## Ge2S2SeTe (space group Pm)
LDA results
D(E) averaged from about 0.2 eV below to about 0.2 eV above E_F: 0.282 states/eV per atom

## La2Pd3Si2 (space group C2/m, no. 12)
r2SCAN results
formation enthalpy: -0.88 eV per atom

## Y2Pt8Sb (space group Amm2, no. 38)
r2SCAN results
bare plasma frequency ω_pl: 3.03 eV
√⟨v_F²⟩: 3.97 ×10⁵ m/s
interconnect figure of merit ρλ: 23.3 ×10⁻¹⁶ Ω m²
smallest intraband plasma frequency: 2.39 eV
ω_p,max: 3.47 eV
product of bulk resistivity and mean free path (ρ_0λ) along the optimal axis: 17.8 ×10⁻¹⁶ Ω m²

## HgSe2 (space group P3_121, no. 152)
r2SCAN results
shear modulus G: 10 GPa
E-modulus: 25 GPa

## Rb2Hg2IrO6 (space group P-1, no. 2)
r2SCAN results
d_NN(Ir–O): 1.87 Å
d_NN(Hg–O): 2.05 Å
d_NN(Rb–O): 2.78 Å

## SnO (space group Cmce, no. 64), at 4 GPa
HSE06+D3 results
longest Sn–neighbour distance in the first coordination sphere: 2.378 Å
relative volume change: -11.06 %

## TeSe3O9 (space group Cc), holes
HSE06+SOC results
remark: The holes are so heavy that they may hop rather than move in bands, which the calculation assumes
S (300 K, doping 1e+18 cm⁻³): 759 μV/K
S (300 K, doping 1e+19 cm⁻³): 561 μV/K
S (300 K, doping 1e+20 cm⁻³): 362 μV/K
S (300 K, doping 1e+21 cm⁻³): 159 μV/K

## YNiCu (space group Pmma, no. 51)
r2SCAN results
interband ε_2 at 0.5 eV: 74
interband ε_2 at 0.75 eV: 52
interband ε_2 at 1 eV: 32
interband ε_2 at 1.25 eV: 24
interband ε_2 at 1.5 eV: 24
interband ε_2 at 2 eV: 20

## Mo3Ir2Cu3 (space group Amm2, no. 38)
PBEsol results
formation enthalpy: 0.14 eV per atom

## MnTe2 (space group Pnnm, no. 58)
r2SCAN results
N(E_F) with SOC: 0.14 per eV per atom

## Ba2Ag4GeSb3 (space group P-4m2, no. 115)
r2SCAN+rVV10 results
DOS(E_F): 0.34 per eV per atom

## Cmcm ZrSi2(010)/Cmcm ZrGe2(010) interface, lattice match 3
r2SCAN+rVV10 results
work of separation (WoS): 4.30 J m-2
shortest interatomic distance across the interface: 2.83 Å
Φ(ZrSi2) − Φ(ZrGe2): 1.75 eV

## Ca2Zn4GaGe3 (space group P-4m2, no. 115)
r2SCAN results
ρλ figure of merit along the worst transport axis: 124 ×10⁻¹⁶ Ω m²

## Ba5Si2N6 (space group C2/c, no. 15)
r2SCAN results
energy offset between the first and second valence bands: 0.00 eV

## 6H-Ba3ZnSb2O9, neutral vacant Ba site (VBa), site 4f at 1/3 2/3 0.09, Ba-rich
r2SCAN results
formation energy of the unrelaxed defect: 10.99 eV

## ordered Mg0.5Cd0.5CoO2 (space group Cmmm, no. 65)
r2SCAN results
average volume per atom: 10.4 A^3/atom

## AgCd2AlSe4 (space group I-42m, no. 121)
r2SCAN and r2SCAN+rVV10 results
highest polar longitudinal optical phonon frequency: 372 cm⁻¹

## Ca2NbWN5 (space group Cmc2_1, no. 36)
r2SCAN results
remark: without LO-TO splitting
highest-frequency Γ mode without LO–TO splitting: 940 cm⁻¹

## gamma-Sr3WO6
r2SCAN results
remark: has imaginary modes; without LO-TO splitting
highest-frequency Γ mode without LO–TO splitting: 835 cm⁻¹

## Be2Sn2AsP3 (space group C2, no. 5)
HSE06 results
electronic part of the relative permittivity (ε_el): 9.78
refraction index: 3.13
birefringence: 0.094
sub-gap reflectivity R: 0.266
electronic polarizability: 29.1 Å³ per formula unit

## CoPO4 (space group Pnma, no. 62)
r2SCAN+U results
Weiss constant θ: -201 K

## Ag2AuSn4 (space group C2/m, no. 12)
r2SCAN results
R(450 nm): 73 %
R(550 nm): 75 %
R(633 nm): 76 %
R(650 nm): 77 %

## In6AlAs6P (space group R3m)
PBEsol results
average volume per atom: 27.0 A^3/atom

## Na3AlB4O9 (space group P2_1/m, no. 11)
r2SCAN results
electron DOS mass m_de: 0.57 m_e
N_C (300 K): 1.1e+19 cm^-3
gap to the next-higher conduction band: 1.23 eV
hole effective mass: 6.2 m_e
hole DOS effective mass: 9.9 m_e
effective valence band density of states (300 K): 7.8e+20 cm^-3

## a-Zr0.3333O0.6667, Yb substituting for Zr (YbZr), mean over sites, Fermi level at the valence band's top, against fcc Yb and ω-Zr
r2SCAN results
remark: the same calculation in HSE06 failed its lab check; a learned potential made the glass; a lower structure may be missing
ΔH_f of the defect, charge state 0: 3.04 eV

## Sr2Cr3As2O2 (space group I4/mmm), spins alternating (100) planes
r2SCAN results
magnetization M: 0.00 μB/atom

## ordered Ba0.5Ca0.5AgZn (space group P-3m1, no. 164), (11-20) face, 7.0 Å film
GAM results
D(E) averaged from about 0.2 eV below to about 0.2 eV above E_F: 0.588 states/eV per atom

## Ti2Rh5P (space group Pbam, no. 55)
r2SCAN results
ρλ figure of merit along the worst transport axis: 233 ×10⁻¹⁶ Ω m²

## TcICl3 (space group Cc, no. 9)
r2SCAN+rVV10 results
E_hull: 10 meV/atom
cohesion energy: 3.23 eV per atom
volumetric mass density: 3.91 g/cm3
E_form (SOC): -0.823 eV per atom

## PaUSbN2 (space group I4mm, no. 107)
r2SCAN results
magnetization M: 0.40 μB/atom

## R32 Ni3Se2(10-11) on Pnma Sb2S3(100)
r2SCAN+rVV10 results
shortest interatomic distance across the interface: 2.25 Å
interfacial dipole: 0.15 eV

## C5H11MnNO6 (space group Cc, no. 9)
r2SCAN+U+rVV10 results
C46: -5.9 GPa